Calculated properties

compound, symmetry, system, method, remark, result
AgBS2, R3c, at 300 K, r2SCAN, -, "lattice thermal conductivity along the a axis within a single 100 nm grain 0.46 W/(m K); single-grain lattice thermal conductivity κl (b axis, 100 nm grain) 0.46 W/(m K)"
BiBeF5 (bismuth beryllium fluoride), C2/c, -, r2SCAN + spin-orbit coupling, -, VB spin splitting 0.00 meV; valence-band linear Rashba/Dresselhaus spin-splitting coefficient 0.00 eV Å; conduction-band spin splitting 0.00 meV; coefficient α of the linear-in-k spin splitting in the conduction band 0.00 eV Å
RbPrSe2, R-3m, -, r2SCAN+rVV10 shifted to the HSE06 gap, -, ordinary refractive index at 589 nm 2.48; nc(589 nm) 2.31
NaUO2Br2, Amm2, -, r2SCAN+U, -, formation energy relative to the convex hull 43 meV per atom; density 4.89 g/cm³
aluminum replacing silicon at the interface between TiN(001) and Si(001), -, 1.35 x 10^14 cm^-2, r2SCAN, an idealized interface; this method failed its lab check, "energy with respect to the main interfacial site when replacing Si in the silicon interior 1.72 eV; energy change on moving the dopant from the main interface site to the Si lattice site in the seventh atomic layer on the Si side 1.66 eV; site energy when replacing a host atom in the third silicon atomic layer, with the main interface site taken as zero 1.09 eV; relative energy (Si site in the 2nd Si atomic layer vs. main interface site) 0.89 eV; substitutional impurity energy in the first atomic plane of silicon, referenced to the principal interfacial site 0.00 eV"
BaSi2, P63/mmc, on the lattice of SrSi2, r2SCAN, -, c-axis resistivity–mean free path product 24.69 10⁻¹⁶ Ω m²
La4SbTe3, Cmmm, -, r2SCAN+rVV10, -, band center ε_5p − EF of occupied Sb states -2.56 eV; number of 5s electrons per tellurium atom in filled states 1.6; band center ε_5s − EF of occupied Te states -12.22 eV; number of 5p electrons per tellurium atom in filled states 4.4; band center ε_5p − EF of occupied Te states -3.98 eV
Cs2YbCl4 (cesium ytterbium chloride), I4/mmm, -, r2SCAN + spin-orbit coupling, "The undoped crystal's own electrons and holes change the coefficient by 10 μV/K or more up to 10¹⁹ per cm³ at 300 K, up to 10²¹ at 600 K and up to 10²¹ at 900 K, and the second set's often at heavier doping and lower temperature too. Those values, of which some even have their sign reversed, hang on the gap, and on giving electrons and holes the same relaxation time. r2SCAN usually makes a gap too narrow; The holes are so heavy that they may hop rather than move in bands, which the calculation assumes", "a-axis Seebeck coefficient αa (undoped, T = 300 K) -457 μV/K; a-axis Seebeck coefficient αa (undoped, T = 600 K) -235 μV/K; a-axis Seebeck coefficient αa (undoped, T = 900 K) -203 μV/K; undoped thermopower at 600 K with ∇T along c -230 μV/K; undoped thermopower at 900 K with ∇T along c -167 μV/K"
FeB/ZnO(10-10) interface, -, -, r2SCAN with HSE06 band edges, this method failed its lab check, Schottky barrier height for electrons -0.02 eV; Schottky barrier height for holes 2.52 eV
Ca-Au-Ga compound Ca2Au5Ga4, Fmmm, -, r2SCAN, -, spectral width of the hyperbolic regime 0.00 eV; ⟨ε2^inter⟩ (800–2500 nm) 51
zinc blende GeSi, -, "P_Ge-As_Si pair, alloy with ordered site occupancy", HSE06, As_Si–P_Ge(+2) can rearrange into a lower defect; As_Si–P_Ge can rearrange into a lower defect, "Eb (As_Si⁺ + P_Ge⁺ -> (As_Si–P_Ge)²⁺, positive = bound) -0.72 eV"
FrKBr2 (francium potassium bromide), R-3m, -, PBEsol, -, average volume per atom 41.8 Å³ per atom